DFT results

| compound | space group | case | method | remark | result |
|---|---|---|---|---|---|
| PtO2 | P63mc | interstitial H | hybrid DFT (HSE06) | - | transition level above valence band (+1/0) 1.93 eV; transition level below conduction band (+1/0) 1.11 eV; transition level above valence band (0/-1) 2.94 eV; transition level below conduction band (0/-1) 0.10 eV |
| Ga3O3(PO4) | R3m | magnesium atom occupying a gallium lattice site (MgGa) | r²SCAN with HSE06 band edges | further charges may be stable | transition level above valence band (0/-1) 1.87 eV; transition level below conduction band (0/-1) 3.56 eV |
| BiCuPdSe3 | P212121 | magnesium atom occupying a copper lattice site (MgCu) | hybrid DFT (HSE06) | further charges may be stable | transition level above valence band (+1/0) 1.00 eV; transition level below conduction band (+1/0) 0.00 eV |
| HfZrO4 | Pc | tungsten atom occupying a hafnium lattice site (WHf), compositionally ordered alloy | hybrid DFT (HSE06) | - | transition level above valence band (+2/+1) 3.06 eV; transition level below conduction band (+2/+1) 2.53 eV; transition level above valence band (+1/0) 3.43 eV; transition level below conduction band (+1/0) 2.15 eV; transition level above valence band (0/-1) 4.73 eV; transition level below conduction band (0/-1) 0.86 eV |
| CaMgSi | Pnma | terbium atom occupying a calcium lattice site (TbCa) | hybrid DFT (HSE06) | 4f levels left out | transition level above valence band (+1/0) 0.28 eV; transition level below conduction band (+1/0) 0.01 eV |
| Mg3CdTe4 | P-4m2 | hydrogen interstitial (H_i) | DD-RSH-CAM | - | transition level above valence band (+1/-1) 1.71 eV; transition level below conduction band (+1/-1) 1.69 eV |
| HfO2 | Pca21 | silicon atom occupying a hafnium lattice site (SiHf) | r²SCAN with HSE06 band edges | further charges may be stable | transition level above valence band (0/-1) 4.74 eV; transition level below conduction band (0/-1) 1.34 eV; transition level above valence band (-1/-2) 4.99 eV; transition level below conduction band (-1/-2) 1.09 eV |
| CdAlSbTe | R3m | lithium atom occupying a cadmium lattice site (LiCd) | DD-RSH-CAM | - | transition level above valence band (0/-1) 0.05 eV; transition level below conduction band (0/-1) 1.92 eV |
| Li2MgBr4 | Cmmm | bromine interstitial (Br_i) | DD-RSH-CAM | further charges may be stable | transition level above valence band (+1/0) 3.06 eV; transition level below conduction band (+1/0) 4.41 eV; transition level above valence band (0/-1) 3.78 eV; transition level below conduction band (0/-1) 3.69 eV |
| Y2ScN3 | P-3m1 | nitrogen vacancy (VN), 2d site at (1/3, 2/3, 0.85) | r²SCAN with HSE06 band edges | further charges may be stable; Its formation energy is below zero at every Fermi level, so either the crystal takes up this defect in bulk, or a competing phase that would limit it isn't listed | transition level above valence band (+3/+2) 0.28 eV; transition level below conduction band (+3/+2) 0.71 eV |
| cubic Y2O3 | Ia-3 | Si on Y's site next to Si on Y's site | PBE0 | the host may rearrange around Si_Y–Si_Y(0); the host may rearrange around Si_Y–Si_Y(-2) | transition level above valence band (0/-2) 5.26 eV |
| wurtzite ZnO | - | tin atom occupying a zinc lattice site (SnZn) | hybrid DFT (HSE06) | - | transition level above valence band (+2/+1) 2.31 eV; transition level below conduction band (+2/+1) 0.22 eV |
| thortveitite (Sc2Si2O7) | C2/m | interstitial Sc | hybrid DFT (HSE06) | further charges may be stable | transition level above valence band (+3/+2) 3.62 eV; transition level below conduction band (+3/+2) 2.77 eV; transition level above valence band (+2/+1) 4.83 eV; transition level below conduction band (+2/+1) 1.56 eV |
| RbZr2(PO4)3 | R-3c | Cl on O's site, site 36f at 0.05 0.21 0.2 | hybrid DFT (HSE06) | - | transition level above valence band (+1/-1) 4.26 eV; transition level below conduction band (+1/-1) 2.07 eV |
| Ba6SnNb4O18 | R-3m | lanthanum atom occupying a barium lattice site (LaBa), 6c lattice site at (0, 0, 0.09) in reduced coordinates | r²SCAN with HSE06 band edges | further charges may be stable | transition level above valence band (+1/0) 3.99 eV |
| MgBeSe2 | I-42d | nitrogen atom occupying a selenium lattice site (NSe) | r²SCAN with HSE06 band edges | further charges may be stable | transition level above valence band (0/-1) 0.87 eV; transition level below conduction band (0/-1) 2.78 eV |
| Cd5SeS4 | R3m | indium atom occupying a cadmium lattice site (InCd), 3a (0, 0, 0) | hybrid DFT (HSE06) | further charges may be stable | transition level above valence band (+1/0) 1.69 eV; transition level below conduction band (+1/0) 0.02 eV |
| GaPSeS3 | P1 | Se vacancy | DD-RSH-CAM | - | transition level above valence band (+2/+1) 0.88 eV; transition level below conduction band (+2/+1) 2.79 eV; transition level above valence band (+1/0) 1.26 eV; transition level below conduction band (+1/0) 2.41 eV; transition level above valence band (0/-1) 2.52 eV; transition level below conduction band (0/-1) 1.15 eV |
| a-Si0.4N0.4O0.2 | - | oxygen interstitial (O_i), site-averaged | hybrid DFT (HSE06) | this method failed its lab check in oxides; a learned potential made the glass | transition level above valence band (0/-1) 1.96 eV; transition level below conduction band (0/-1) 2.72 eV; transition level above valence band (-1/-2) 1.61 eV; transition level below conduction band (-1/-2) 3.07 eV; transition level above valence band (0/-2) 1.79 eV; transition level below conduction band (0/-2) 2.90 eV |
| Ag2CdGeTeSe3 | Cm | silver vacancy (VAg) | r²SCAN+rVV10 with HSE06 band edges | - | transition level above valence band (0/-1) 0.03 eV; transition level below conduction band (0/-1) 0.66 eV |
| tetragonal Mg2TiO4 | - | Sm on Mg's site, site 4c at 0.25 0.25 0.38 | r²SCAN with HSE06 band edges | further charges may be stable; 4f levels left out | transition level above valence band (+1/0) 4.21 eV; transition level below conduction band (+1/0) 1.03 eV |
| LaV3O9 | P21/m | fluorine atom occupying an oxygen lattice site (F_O), Wyck. 4f, x/a = 0.28, y/b = 0.11, z/c = 0.78 | r²SCAN with HSE06 band edges | - | transition level above valence band (+1/0) 2.44 eV; transition level below conduction band (+1/0) 1.76 eV; transition level above valence band (0/-1) 4.15 eV; transition level below conduction band (0/-1) 0.05 eV |
| alpha-quartz GeO2 | P3121 | aluminum–aluminum complex (AlGe–AlGe) | hybrid DFT (HSE06) | the host may rearrange around Al_Ge–Al_Ge(+1); a lower state of Al_Ge–Al_Ge(+1) may be missing | transition level above valence band (+1/-1) 1.49 eV; transition level below conduction band (+1/-1) 3.98 eV |
| ScSbSe3 | P21/m | magnesium atom occupying a scandium lattice site (MgSc) | hybrid DFT (HSE06) | - | transition level above valence band (0/-1) 0.03 eV; transition level below conduction band (0/-1) 1.10 eV |